Simulation summary

[HSE06 hybrid DFT] Ba2BiI (space group R-3m): unit cell volume (hexagonal axes) = 571.3 Å³, number of atoms in the cell = 12
[PET-OMAD-S (machine-learned potential)] BaSrZr2O6 (space group Fm-3m): unit cell volume = 574.4 Å³, number of formula units Z = 4
[HSE06 hybrid DFT] copper(II) hexafluorotitanate (CuTiF6) (space group P-1): cell volume V (8 atoms) = 113.6 Å³
[r²SCAN+D3(BJ)] C4H9P7 (space group P2_1/m): volume of the unit cell (40 atoms) = 552.3 Å³, volume per atom = 13.81 Å³
[MS2] MnNi (space group P4/mmm): cell volume V = 23.06 Å³, number of atoms in the cell = 2
[PET-MAD-S 1.6 (machine-learned potential)] zinc tin diphosphide (ZnSnP2) (space group P-4m2): unit cell volume (Z = 1) = 90.73 Å³
[PBE0] pyrochlore La2Hf2O7 (space group Fd-3m): unit cell volume = 1248 Å³, number of atoms in the cell = 88
[GGA-PBEsol] lithium fluoride (LiF): unit-cell volume (Z = 4) = 63.93 Å³, volume per atom = 7.992 Å³
[PET-OMat-S (machine-learned potential)] CaTiIr (space group P4/nmm): unit-cell volume = 134.5 Å³, number of formula units Z = 2
[GGA-PBE] L12 Fe3Pt (space group Pm-3m): conventional cell volume = 52.13 Å³, number of atoms in the cell = 4
[HSE06 hybrid DFT] NiPbH6 (space group R-3m): cell volume (hexagonal axes, 24 atoms) = 219.0 Å³
[r2SCAN meta-GGA] Mg3V2O5 (space group P2_1/m): unit cell volume (Z = 2) = 190.8 Å³, volume per atom = 9.540 Å³
[r2SCAN meta-GGA] HfZrC2 (space group P4/nmm): cell volume V = 102.2 Å³, number of formula units Z = 2
[r2SCAN meta-GGA] NbMn (space group Pm-3m): cell volume (2 atoms) = 28.40 Å³, volume per atom = 14.20 Å³
[r²SCAN+rVV10] Fe6ZnInN2 (space group C2/m): volume of the unit cell (20 atoms) = 229.6 Å³
[r2SCAN meta-GGA] TaNbP2O10 (space group Amm2): volume of the unit cell = 376.7 Å³, number of formula units Z = 2